Compound  Symmetry  System  Theory  Remark  net magnetic moment μ [μB/atom]
Cr3Ni6Rh2  P-1  -  r2SCAN  -  0.00
Zr3TiN  Pm-3m  -  r2SCAN  -  0.00
Ca2CuTaO6  P21/m  -  r2SCAN  -  0.00
LiBiCuO₃  P1̄  -  r2SCAN  -  0.00
MgGa₂GeN₄  Cmc2₁  -  r2SCAN  -  0.00
Sr₂CrWO₆  I4/mmm  -  r²SCAN+U  -  0.00
Mn₂GeI₆  P3̄1m  two-dimensional crystal, number of layers: 2  LDA+U  not the ground state  1.11
Ba3MgU2O9  P-3m1  -  r²SCAN+U  -  0.00
CaNiMoO₄(O₂)  P2₁2₁2₁  -  r²SCAN+U  -  0.00
half-Heusler YPdBi  -  -  r2SCAN  -  0.00
MgV₂O₄  I4₁/a  -  r²SCAN+U  -  0.00
Sc₄PtIn₃  P4/mmm  -  r2SCAN  -  0.00
UAu₂Sn  R3̄m  uniaxial [11̄00] strain of +2.25%  PBEsol  -  0.00
NaVTcS3  P-1  -  r2SCAN  -  0.00
NbB₃  C2/c  -  r2SCAN  -  0.00
Bi2CuGaO6  R3  -  HSE06  -  0.00
AlSiTe  R-3m  -  r2SCAN  -  0.00
TiMoHfO₉  P4mm  -  r2SCAN  -  0.33
Li₄Pa₃NpSe₈  R3̄m  -  r2SCAN  -  0.00
Co₃CrO₈  Cc  -  r²SCAN+U  -  0.00
Cs2TlUCl8  P2/m  -  r²SCAN+U  -  0.08
NpSO₅  -  two-dimensional crystal  HSE06  -  0.14
MnFe2Co  I4/mmm  -  r2SCAN  -  0.69
Ti3GeC2  P63/mmc  -  RPBE  -  0.00
CsTl₂MoBr₆  P2₁/c  -  r²SCAN+U+rVV10  -  0.30
UB₁₂H₁₂  P31c  -  r2SCAN  -  0.00
Li₃MnRuO₆  C2  -  r²SCAN+U  -  0.00
Ta2FeCo  Amm2  -  r2SCAN  -  0.03
Rb3PbF6  P21/c  -  HSE06  the magnetic order is undecided  0.00
Cs₂RbPuCl₆  P2₁/c  -  r²SCAN+rVV10  -  0.50
K₃Bi₃MnSe₈  R3̄m  -  r²SCAN+rVV10  -  0.00
HgZnSn₂Sb₄  I4̄  -  r²SCAN+rVV10  -  0.00